Calculated properties

PBEsol predicts that Si$_{3}$CGe$_{2}$ in No. 156 has a cell volume (Z = 1) of 104.8 Å³.